formula & symmetry & case & theory & remark & result \\
\hline
Co2 Sc2 V1 & C2/c & - & r2SCAN & - & ω$_{p}$ 2.21 eV; RMS Fermi velocity 1.91 ×10⁵ m/s; figure of merit ρ$_{0λ}$ 21.4 ×10⁻¹⁶ Ω m²; lowest Drude plasma frequency 1.76 eV; highest plasma frequency ω$_{p}$ in any direction 2.81 eV; ρλ along the most favorable axis 14.7 ×10⁻¹⁶ Ω m² \\
Y2BiSe & R-3m & - & r²SCAN+rVV10 & - & resistivity–mean free path product along the worst axis 23.0 ×10⁻¹⁶ Ω m² \\
Cu1 Ga1 Mg1 & P$\bar{6}$2m & - & PET-OMat-S (machine-learned potential) & - & volume 16 Å^3/atom \\
Ba1 Cu1 Zn2 & R$\bar{3}$m & - & r2SCAN & - & g(E$_{F}$) 0.63 per eV per atom \\
S3 Si1 Tl2 & P$\bar{1}$ & Tl antisite on the S site, 2i Wyckoff site with reduced coordinates (0.13, 0.51, 0.23) & r²SCAN+rVV10 with HSE06 band edges & further charges may be stable & zero-phonon line (ZPL) for hole capture at q = 0 1.87 eV; structural relaxation energy after a defect of charge 0 captures a hole 0.44 eV; avg. phonon energy (h⁺ capture at q = 0) 15 meV; classical NMP hole-capture barrier (initial charge state 0) 1.16 eV; peak photon energy emitted if hole capture by the 0 charge state is radiative 1.43 eV; FWHM at 300 K of the luminescence from hole capture by a centre of charge 0 0.36 eV \\
NaGdOSe & I-4m2 & - & r2SCAN & - & principal component of the electric field gradient at the sodium site 0.33 ×10²¹ V/m²; asymmetry parameter of the electric field gradient at Na 0.47; Na quadrupolar coupling constant C$_{Q}$ (absolute value) 0.833 MHz; max. NQR freq. (Na) 0.431 MHz; principal component of the electric field gradient at the gadolinium site -16.3 ×10²¹ V/m²; asymmetry parameter of the electric field gradient at Gd 0.31 \\
C$_{14}$H$_{10}$BrN$_{3}$O$_{3}$ & P1 & - & r²SCAN+rVV10 & - & m*$_{DOS}$ (electrons) 9.6 m0; conduction-band effective DOS at 300 K 7.4e+20 cm⁻³; energy separation between the two lowest conduction bands 0.81 eV; m$_{h}$* 4.6 m0; density of states effective mass of holes 5.3 m0; effective density of states for holes at T = 300 K 3.1e+20 cm⁻³ \\
C1 N1 S1 Zr3 & P$\bar{3}$m1 & - & HSE06 & - & calculated bandgap 0.0 eV \\
Al2 Nb1 Ni1 & Pmmn & - & optB86b-vdW & - & formation energy per atom -0.4 eV per atom \\
Be1 Cs2 Ge1 Te4 & Cc & - & HSE06 & - & calculated bandgap 1.1 eV \\
Mg2ZnSeS2 & Cmc21 & - & r2SCAN & - & pressure derivative of the band gap 83.4 meV/GPa; calculated volume deformation potential of the band gap a$_{V}$ -5.12 eV; calculated direct band gap deformation potential ∂E$_{g}$,dir/∂ln V -5.12 eV; B 61.4 GPa \\
a-O-La-Hf (18.2 at.% La and 18.2 at.% Hf, balance O) & - & N in an interstitial position, mean across sites, Fermi energy at the valence band edge, with molecular N$_{2}$ as the reference state & r2SCAN & the same calculation in HSE06 failed its lab check; a learned potential made the glass & ΔE$_{f}$ (charge state +1) 1.48 eV; ΔE$_{f}$ (charge state 0) 3.12 eV; ΔE$_{f}$ (charge state -1) 4.82 eV; ΔE$_{f}$ (charge state -2) 7.16 eV; ΔE$_{f}$ (charge state -3) 8.85 eV \\
lithium tetrafluoroaurate (LiAuF$_{4}$) & C2/c & substitutional Eu impurity at the Li site, at the allowed chemical potentials that minimize its formation energy & r²SCAN with HSE06 band edges & - & defect formation energy at mid-gap 2.24 eV \\
N2 Se1 Zr2 & P6$_{3}$/mmc & at a pressure of 12 GPa & LDA & without LO-TO splitting & highest Γ-point phonon frequency 666 cm-1 \\
Cs1 Mo3 S3 & P6$_{3}$/m & - & HSE06 + SOC & - & σ$_{a}$/τ (undoped, 300 K) 0.0030 ×10¹⁸ per Ω m s; σ$_{a}$/τ (undoped, 600 K) 0.0065 ×10¹⁸ per Ω m s; σ$_{a}$/τ (undoped, 900 K) 0.0099 ×10¹⁸ per Ω m s; σ$_{cc}$/τ at zero doping and T = 300 K 190 ×10¹⁸ per Ω m s; σ$_{cc}$/τ at zero doping and T = 600 K 230 ×10¹⁸ per Ω m s; σ$_{cc}$/τ at zero doping and T = 900 K 240 ×10¹⁸ per Ω m s \\
CsKBiO3 & C2/c & - & r2SCAN & - & real part of the dielectric constant at a wavelength of 633 nm 3.6; imaginary permittivity ε″ at 633 nm 0.02 \\